Calculated properties

When LaFe4Si (Cmmm) is calculated with DFT-r2SCAN, the d_NN(Fe–Fe) is 2.50 angstrom, the Fe–Si nearest-neighbor distance is 2.53 angstrom and the La–Fe nearest-neighbor distance is 2.95 angstrom. We ran r2SCAN+rVV10 on CaCdBr4 (C2/m) and found that its Cd–Br nearest-neighbor distance is 2.78 angstrom and its Ca–Br nearest-neighbor distance is 2.87 angstrom. When BaAgZn2Ga (Imm2) is calculated with DFT-r2SCAN, the Zn–Ga nearest-neighbor distance is 2.61 angstrom, the Ag–Ga nearest-neighbor distance is 2.66 angstrom and the Ba–Ag nearest-neighbor distance is 3.43 angstrom. We ran r2SCAN+U on NaNiF3 (Pnma) and found that its Ni–F nearest-neighbor distance is 2.01 angstrom and its Na–F nearest-neighbor distance is 2.26 angstrom. When Na2AgYI6 (R3) is calculated with r2SCAN+rVV10, the Ag–I nearest-neighbor distance is 2.77 angstrom, the Y–I nearest-neighbor distance is 2.97 angstrom and the Na–I nearest-neighbor distance is 3.07 angstrom. We ran r2SCAN+U on PrMn7O12 (C2/m) and found that its Mn–O nearest-neighbor distance is 1.94 angstrom and its Pr–O nearest-neighbor distance is 2.63 angstrom. When Ba2AmSnO6 (Fm-3m) is calculated with DFT-r2SCAN, the Sn–O nearest-neighbor distance is 2.07 angstrom, the Am–O nearest-neighbor distance is 2.20 angstrom and the Ba–O nearest-neighbor distance is 3.02 angstrom. When ZnCoSnF6 (P312) is calculated with r2SCAN+U, the Zn–F nearest-neighbor distance is 2.03 angstrom, the Co–F nearest-neighbor distance is 2.05 angstrom and the Sn–F nearest-neighbor distance is 2.41 angstrom. When RbLiNbBr6 (P-31c) is calculated with r2SCAN+rVV10, the Nb–Br nearest-neighbor distance is 2.58 angstrom, the Li–Br nearest-neighbor distance is 2.69 angstrom and the Rb–Br nearest-neighbor distance is 3.37 angstrom. When Ca4HgCl8 (C2/m) is calculated with r2SCAN+rVV10, the Ca–Cl nearest-neighbor distance is 2.71 angstrom and the Hg–Cl nearest-neighbor distance is 3.73 angstrom. When Rb2Mo2O7 (P-1) is calculated with DFT-r2SCAN, the Mo–O nearest-neighbor distance is 1.73 angstrom and the Rb–O nearest-neighbor distance is 2.77 angstrom. When LiAg3Cl6 (Cmmm) is calculated with DFT-r2SCAN, the Ag–Cl nearest-neighbor distance is 2.37 angstrom and the Li–Cl nearest-neighbor distance is 2.72 angstrom.